Simulation summary

| formula | space group | system | method | remark | result |
|---|---|---|---|---|---|
| WScN3 | P21/m | electrons as charge carriers | HSE06 + spin-orbit coupling | - | Seebeck coefficient at 300 K (doping 1e+18 per cm³) -460 μV/K; Seebeck coefficient at 300 K (doping 1e+19 per cm³) -266 μV/K; Seebeck coefficient at 300 K (doping 1e+20 per cm³) -103 μV/K; Seebeck coefficient at 300 K (doping 1e+21 per cm³) -52 μV/K |
| half-Heusler NiHoSb | - | electrons as charge carriers | HSE06 | - | Seebeck coefficient at 300 K (doping 1e+18 per cm³) -580 μV/K; Seebeck coefficient at 300 K (doping 1e+19 per cm³) -382 μV/K; Seebeck coefficient at 300 K (doping 1e+20 per cm³) -190 μV/K; Seebeck coefficient at 300 K (doping 1e+21 per cm³) -48 μV/K |
| Ti2Ca3O7 | I4/mmm | electrons as charge carriers | r2SCAN + spin-orbit coupling | - | Seebeck coefficient at 300 K (doping 1e+18 per cm³) -519 μV/K; Seebeck coefficient at 300 K (doping 1e+19 per cm³) -322 μV/K; Seebeck coefficient at 300 K (doping 1e+20 per cm³) -141 μV/K; Seebeck coefficient at 300 K (doping 1e+21 per cm³) -28 μV/K |
| ZnS2O7 | P-1 | holes | r2SCAN + spin-orbit coupling | The holes are so heavy that they may hop rather than move in bands, which the calculation assumes | Seebeck coefficient at 300 K (doping 1e+18 per cm³) 740 μV/K; Seebeck coefficient at 300 K (doping 1e+19 per cm³) 541 μV/K; Seebeck coefficient at 300 K (doping 1e+20 per cm³) 344 μV/K; Seebeck coefficient at 300 K (doping 1e+21 per cm³) 148 μV/K |
| Sr3Zn2P4 | C2/m | holes | HSE06 + spin-orbit coupling | - | Seebeck coefficient at 300 K (doping 1e+18 per cm³) 415 μV/K; Seebeck coefficient at 300 K (doping 1e+19 per cm³) 238 μV/K; Seebeck coefficient at 300 K (doping 1e+20 per cm³) 80 μV/K |
| stannite HgCu2GeS4 | - | electrons as charge carriers | r2SCAN + spin-orbit coupling | The undoped crystal's own electrons and holes change the coefficient by 10 μV/K or more up to 10¹⁸ per cm³ at 600 K and up to 10¹⁹ at 900 K, and the second set's often at heavier doping and lower temperature too. Those values hang on the gap, and on giving electrons and holes the same relaxation time. r2SCAN usually makes a gap too narrow. HSE06 gives these bands a gap of 1.09 eV | Seebeck coefficient at 300 K (doping 1e+18 per cm³) -197 μV/K; Seebeck coefficient at 300 K (doping 1e+19 per cm³) -72 μV/K; Seebeck coefficient at 300 K (doping 1e+20 per cm³) -32 μV/K |
| TiPb3O5 | P21 | valence-band holes | HSE06 + spin-orbit coupling | - | Seebeck coefficient at 300 K (doping 1e+18 per cm³) 530 μV/K; Seebeck coefficient at 300 K (doping 1e+19 per cm³) 333 μV/K; Seebeck coefficient at 300 K (doping 1e+20 per cm³) 153 μV/K; Seebeck coefficient at 300 K (doping 1e+21 per cm³) 44 μV/K |
| Ho2O2(CN2) | P-3m1 | holes | r2SCAN + spin-orbit coupling | - | Seebeck coefficient at 300 K (doping 1e+18 per cm³) 722 μV/K; Seebeck coefficient at 300 K (doping 1e+19 per cm³) 524 μV/K; Seebeck coefficient at 300 K (doping 1e+20 per cm³) 326 μV/K; Seebeck coefficient at 300 K (doping 1e+21 per cm³) 137 μV/K |
| AuAgF6 | R-3 | electrons as charge carriers | r2SCAN + spin-orbit coupling | The undoped crystal's own electrons and holes change the coefficient by 10 μV/K or more up to 10¹⁸ per cm³ at 600 K and up to 10¹⁹ at 900 K, and the second set's often at heavier doping and lower temperature too. Those values, of which some even have their sign reversed, hang on the gap, and on giving electrons and holes the same relaxation time. r2SCAN usually makes a gap too narrow. HSE06 gives these bands a gap of 1.39 eV | Seebeck coefficient at 300 K (doping 1e+18 per cm³) -680 μV/K; Seebeck coefficient at 300 K (doping 1e+19 per cm³) -481 μV/K; Seebeck coefficient at 300 K (doping 1e+20 per cm³) -285 μV/K; Seebeck coefficient at 300 K (doping 1e+21 per cm³) -108 μV/K |
| AgGaSeS | I212121 | holes | HSE06 + spin-orbit coupling | - | Seebeck coefficient at 300 K (doping 1e+18 per cm³) 502 μV/K; Seebeck coefficient at 300 K (doping 1e+19 per cm³) 313 μV/K; Seebeck coefficient at 300 K (doping 1e+20 per cm³) 167 μV/K; Seebeck coefficient at 300 K (doping 1e+21 per cm³) 87 μV/K |
| 6H-zinc selenide | - | electrons as charge carriers | r2SCAN + spin-orbit coupling | - | Seebeck coefficient at 300 K (doping 1e+18 per cm³) -233 μV/K; Seebeck coefficient at 300 K (doping 1e+19 per cm³) -79 μV/K |
| BiRbS2 | R-3m | electrons as charge carriers | HSE06 + spin-orbit coupling | - | Seebeck coefficient at 300 K (doping 1e+18 per cm³) -383 μV/K; Seebeck coefficient at 300 K (doping 1e+19 per cm³) -197 μV/K; Seebeck coefficient at 300 K (doping 1e+20 per cm³) -71 μV/K |